formula, space group, theory, remark, result
NpP, "Pm-3m, no. 221", mBEEF, another spin order may be lower, magnetic moment 3.98 μB per formula unit
perovskite EuMnO3, -, B3LYP, -, magnetic moment 2.0 μB per formula unit
Co9SiY2, "Immm, no. 71", DFT-r2SCAN, -, net moment per formula unit 14.17 μB
MnMoN2, "P6_3/mmc, no. 194", DFT-PBEsol, other calculations of this phase find no net moment, magnetic moment per formula unit 2.19 μB
Cs2F6Fe, "I4/mmm, no. 139", DFT-PBE, -, total magnetic moment 2.00 μB/formula unit
HgNa, "Fd-3m, no. 227", DFT-r2SCAN, -, net moment per formula unit 0.00 μB
CrGaMoTe4, "C2/m, no. 12", r2SCAN+rVV10, the magnetic order is undecided, total magnetic moment 0.00 μB/formula unit
IO5V, "P2, no. 3", r2SCAN+D4, -, net moment 0.00 μB per formula unit
S2Sn, "P4_2/nmc, no. 137", r2SCAN+rVV10, -, net moment 0.00 μB/formula unit
BiCsP2Se6, "P2_1, no. 4", r2SCAN+rVV10, -, magnetic moment 0.00 μB per formula unit
SnTi7, "I4/mmm, no. 139", DFT-PBEsol, another spin order may be lower, magnetic moment per formula unit 0.54 μB
FeO6Ra2Ru, "R-3m, no. 166", r2SCAN+U, -, net magnetic moment 0.00 μB/formula unit
Eu2H6KLi2, "I4/mmm, no. 139", DFT-r2SCAN, -, net moment 15.00 μB per formula unit
Na3EuCl6, R-3, DFT-r2SCAN, the magnetic order is undecided, net magnetic moment 6.0 μB per formula unit
CRu2SiTh, "Cmcm, no. 63", DFT-r2SCAN, -, net magnetic moment 0.00 μB/formula unit
CaEu2F6, P-62m, DFT-r2SCAN, -, total spin moment per formula unit 14.00 μB
Co2O5Sr2, "Cc, no. 9", PBE+U, -, net moment 0.00 μB/formula unit
SrEuPt2Ge6, Amm2, DFT-r2SCAN, another spin order may be lower, magnetic moment 6.86 μB per formula unit
MnAlSi, P4/nmm, DFT (LDA), -, net magnetic moment 1.47 μB/formula unit
PtRu2, "P-3m1, no. 164", DFT-r2SCAN, -, total spin moment 0.00 μB per formula unit
ClHMg, "P4/nmm, no. 129", rev-vdW-DF2, -, net moment 0.00 μB per formula unit
Li4Te8UY3, "R-3m, no. 166", r2SCAN+rVV10, -, net magnetic moment 0.00 μB/formula unit
HfSbSe6Ti, "P2_1/m, no. 11", r2SCAN+rVV10, -, net magnetic moment 0.00 μB per formula unit
CuKMnSSe2, "Cmcm, no. 63", DFT-r2SCAN, -, total spin moment 3.1 μB per formula unit